DFT results

formula & functional & remark & calculated insulator gap [eV] \\
\hline
amorphous Sc0.9Si0.1O0.94N0.4 on GaN & dielectric-dependent PBE0 & a learned potential made the glass & 4.181 \\